Computed values

We ran r2SCAN on orthorhombic perovskite barium titanate and found that its largest electrons' part of the Pockels coefficient is 2.99 pm/V. We ran r2SCAN on ordered BaHf0.125Ti0.875O3 [I4mm, No. 107] and found that its largest electrons' part of the Pockels coefficient is 1.73 pm/V.